Computed values

r²SCAN+rVV10 run on Hg2CsBr (P2_1/m) finished: volume of the unit cell (8 atoms) = 297.8 Å³, volume per atom = 37.22 Å³
SevenNet-l3i5 (machine-learned potential) run on monoclinic dicopper tin trisulfide finished: volume of the unit cell = 491.1 Å³, number of atoms in the cell = 24
optB86b-vdW run on SnTiSSe3 (Cm) finished: volume of the unit cell = 286.0 Å³, number of atoms in the cell = 12
PBEsol run on BeAg2IBr3 (Cm) finished: volume of the unit cell = 413.4 Å³, number of formula units Z = 2
PET-MAD-S 1.6 (machine-learned potential) run on Bi2ZnCdK2 (P-6m2) finished: volume of the unit cell (6 atoms) = 208.2 Å³
r²SCAN+rVV10 run on antiperovskite SnNd3N finished: volume of the unit cell = 123.7 Å³, number of formula units Z = 1
MACE-MPA-0 (machine-learned potential) run on Ta2AlGaB2 (Pm) finished: volume of the unit cell = 75.53 Å³, number of formula units Z = 1
r²SCAN+U run on Pu3ZnRb2O12 (P-1) finished: volume of the unit cell = 308.0 Å³, number of formula units Z = 1
r²SCAN run on AuIrHf2Ge2 (P2_1/m) finished: volume of the unit cell = 205.2 Å³, number of formula units Z = 2
r²SCAN run on LuBi2S4Cl (C2/m) finished: volume of the unit cell (16 atoms) = 390.6 Å³
r²SCAN run on Ag2AuPd (P-3m1) finished: volume of the unit cell = 80.22 Å³, number of atoms in the cell = 4
r²SCAN run on skutterudite Co2Ge3S3 finished: volume of the unit cell (hexagonal axes, 96 atoms) = 1538 Å³
r²SCAN+rVV10 run on gold(I) oxide in the cuprite structure finished: volume of the unit cell (Z = 2) = 103.9 Å³
r²SCAN run on YGe2TaO8 (I-4m2) finished: volume of the unit cell (24 atoms) = 284.6 Å³
r²SCAN run on cubic perovskite rubidium magnesium fluoride finished: volume of the unit cell (Z = 1) = 67.11 Å³
vdW-DF3-opt2 run on Ca3Al2Si3O12 (Ia-3d) finished: volume of the unit cell = 1672 Å³, number of atoms in the cell = 160, volume per atom = 10.45 Å³
r²SCAN run on Ge2Bi2Te5 (Cm) finished: volume of the unit cell (Z = 2) = 601.7 Å³
r²SCAN run on BiNa6K6As3 (Cm) finished: volume of the unit cell (Z = 2) = 1027 Å³, volume per atom = 32.09 Å³
PET-OMAD-S (machine-learned potential) run on Bi2Hg2Ca (P-3m1) finished: volume of the unit cell = 147.4 Å³, number of atoms in the cell = 5
r²SCAN run on Na2MoO4 (sodium molybdate) (I-42d) finished: volume of the unit cell = 468.4 Å³, number of formula units Z = 4
r²SCAN run on La3Au2Zn3 (Cmcm) finished: volume of the unit cell (32 atoms) = 782.4 Å³, volume per atom = 24.45 Å³
r²SCAN+rVV10 run on InCs2Br5 (P4/mmm) finished: volume of the unit cell = 317.5 Å³, number of atoms in the cell = 8
PBEsol+U run on Zn4BeS5 (I-4m2) finished: volume of the unit cell (Z = 2) = 350.0 Å³
r²SCAN run on CsCl-type ZnY finished: volume of the unit cell (2 atoms) = 45.26 Å³